First-principles data

orthorhombic AuPbPd (Cmcm), (130) face
functional: the study of adsorption in HSE06+D4 (starting from r²SCAN's structures)
C* adsorption energy ΔE_ads (hybrid DFT, HSE06+D4): 4.437 eV
CH3 adsorption energy (HSE06+D4): 1.05 eV
difference in adsorption energies (C minus CH3) at the HSE06-D4 level: 3.38 eV